LDA run on AlGa [R3̄m] finished: volume of the conventional unit cell (hexagonal axes) = 97.88 Å³, number of formula units Z = 3
r2SCAN run on Cu₃InO₆ [Cmmm] finished: volume of the conventional unit cell = 207.4 Å³, number of atoms in the cell = 20, volume per atom = 10.37 Å³
r²SCAN+D3(BJ) run on ordered Sn₀.₇₅Ge₀.₂₅Se₂ [P3̄m1] finished: volume of the conventional unit cell = 305.1 Å³, number of atoms in the cell = 12, volume per atom = 25.42 Å³
MACE-MPA-0 (machine-learned potential) run on ScGaO₃ [R3c] finished: volume of the conventional unit cell (hexagonal axes, 30 atoms) = 328.6 Å³, volume per atom = 10.95 Å³
PET-MAD-S 1.6 (machine-learned potential) run on TaB [Pnma] finished: volume of the conventional unit cell = 89.84 Å³, number of atoms in the cell = 8
r²SCAN+rVV10 run on CsNaHg2Br6 [R-3] finished: volume of the conventional unit cell (hexagonal axes, 30 atoms) = 1133 Å³
GFN1-xTB (tight binding) run on Si₅C₃Ge₂ [Cm] (remark: doubtful: this method may have relaxed the cell to another structure than the given one) finished: volume of the conventional unit cell (20 atoms) = 305.1 Å³
PBEsol run on L10 NiPd finished: volume of the conventional unit cell = 25.19 Å³, number of atoms in the cell = 2, volume per atom = 12.59 Å³
r²SCAN+SOC run on TiIn [P4/mmm] finished: volume of the conventional unit cell (2 atoms) = 37.82 Å³, volume per atom = 18.91 Å³
r²SCAN+rVV10 run on GeS₂ [P4₂/nmc] finished: volume of the conventional unit cell = 133.0 Å³, number of atoms in the cell = 6
r2SCAN run on CsNaO [P4/nmm] finished: volume of the conventional unit cell = 128.2 Å³, number of formula units Z = 2
r2SCAN run on GdFeO3-type BiRhO₃ finished: volume of the conventional unit cell (20 atoms) = 243.4 Å³, volume per atom = 12.17 Å³
PBEsol run on ordered Ge₁.₅Si₁.₅N₄ [P6̄] finished: volume of the conventional unit cell = 159.3 Å³, number of atoms in the cell = 14
MACE-MPA-0 (machine-learned potential) run on KBiZr₂O₆ [P4/mmm] finished: volume of the conventional unit cell = 146.2 Å³, number of atoms in the cell = 10
LDA run on Sr2MoTiO6 [P4/mmm] finished: volume of the conventional unit cell = 117.6 Å³, number of atoms in the cell = 10
PET-OMat-S (machine-learned potential) run on MoSiC₂ [P4̄m2] finished: volume of the conventional unit cell = 46.86 Å³, number of atoms in the cell = 4
r2SCAN run on TaRh₂Al [P4/mmm] finished: volume of the conventional unit cell (4 atoms) = 57.58 Å³
r2SCAN run on CaCdO₂ [P4/mmm] finished: volume of the conventional unit cell = 53.96 Å³, number of atoms in the cell = 4, volume per atom = 13.49 Å³
PET-OMat-S (machine-learned potential) run on InAl₂As₃ [I4̄m2] finished: volume of the conventional unit cell = 304.7 Å³, number of formula units Z = 2, volume per atom = 25.39 Å³
r²SCAN+U+rVV10 run on Cs3Cu2NpBr9 [P-3m1] finished: volume of the conventional unit cell (Z = 1) = 488.1 Å³
HSE06 run on ZrV₂C₂ [Immm] finished: volume of the conventional unit cell (10 atoms) = 120.7 Å³
MS0 run on SrCO₃ [R3m] finished: volume of the conventional unit cell (hexagonal axes, 15 atoms) = 197.0 Å³, volume per atom = 13.13 Å³
HISS run on HgRhF6 [R-3] finished: volume of the conventional unit cell (hexagonal axes) = 364.3 Å³, number of atoms in the cell = 24, volume per atom = 15.18 Å³
PBEsol run on BaGaO2F [P4/mmm] finished: volume of the conventional unit cell = 65.62 Å³, number of formula units Z = 1, volume per atom = 13.12 Å³